Simulation summary

## alpha-quartz SiO2 [P3221], Ga on Si's site next to Zr on Si's site
PBE0 results
remark: the host may rearrange around Ga_Si–Zr_Si(+1)
(+1/0) level relative to the valence band maximum: 0.69 eV

## LiSi2N3 [Cmc2_1], P-for-Si substitution
r²SCAN with HSE06 band edges results
remark: further charges may be stable
(+1/-1) level relative to the valence band maximum: 4.70 eV
(+1/-1) level's depth below the conduction band minimum: 1.81 eV
(-1/-3) level relative to the valence band maximum: 5.58 eV
(-1/-3) level's depth below the conduction band minimum: 0.93 eV

## ordered Cd0.5Zn0.5S [Pna2_1], vacant S site, position 4a, x/a = 0.1, y/b = 0.14, z/c = 0.61
hybrid DFT (HSE06) results
remark: further charges may be stable
(+2/0) level relative to the valence band maximum: 1.47 eV
(+2/0) level's depth below the conduction band minimum: 1.21 eV

## I-copper tungsten sulfide [I-42m], H interstitial defect
DD-RSH-CAM results
(+1/0) level relative to the valence band maximum: 1.35 eV
(+1/0) level's depth below the conduction band minimum: 1.45 eV

## Zn3InGaO6 [R3m], In on Zn's site, site 3a at 0 0 0.52
hybrid DFT (HSE06) results
(+1/0) level relative to the valence band maximum: 2.77 eV
(+1/0) level's depth below the conduction band minimum: 0.03 eV

## AuInS [P2_1/c], S on the In site
r²SCAN with HSE06 band edges results
(+1/0) level relative to the valence band maximum: 0.70 eV
(+1/0) level's depth below the conduction band minimum: 0.69 eV
(0/-1) level relative to the valence band maximum: 0.76 eV
(0/-1) level's depth below the conduction band minimum: 0.62 eV

## ZnSb2O6 [P42/mnm], Si on Sb's site
r²SCAN with HSE06 band edges results
(0/-1) level relative to the valence band maximum: 1.28 eV
(0/-1) level's depth below the conduction band minimum: 1.48 eV

## Ga3O3(PO4) [R3m], Cl-for-O substitution, Wyckoff 9b, (x, y, z) = (0.21, 0.79, 0.77)
r²SCAN with HSE06 band edges results
(+1/0) level relative to the valence band maximum: 5.37 eV
(+1/0) level's depth below the conduction band minimum: 0.06 eV

## SrMgGe [Pnma], V on Mg's site
r²SCAN with HSE06 band edges results
(+1/0) level relative to the valence band maximum: 0.00 eV
(+1/0) level's depth below the conduction band minimum: 0.39 eV
(0/-1) level relative to the valence band maximum: 0.38 eV
(0/-1) level's depth below the conduction band minimum: 0.01 eV

## Cs5Nb2S4Cl9 [Immm], H interstitial defect
r²SCAN+rVV10 with HSE06 band edges results
(0/-1) level relative to the valence band maximum: 1.52 eV
(0/-1) level's depth below the conduction band minimum: 1.16 eV

## beta-silicon nitride, complex formed by an Al-for-Si substitution and a B-for-Si substitution
PBE0 results
(0/-1) level relative to the valence band maximum: 1.42 eV
(-1/-2) level relative to the valence band maximum: 2.14 eV

## Be2Ge2AsP3 [C2], Li-for-Be substitution
DD-RSH-CAM results
(0/-1) level relative to the valence band maximum: 0.04 eV
(0/-1) level's depth below the conduction band minimum: 1.49 eV